First-principles data

Crystal	Space group	Functional	net magnetization [μB/atom]
Nb2MnRh3	Cmmm	DFT (r2SCAN)	0.34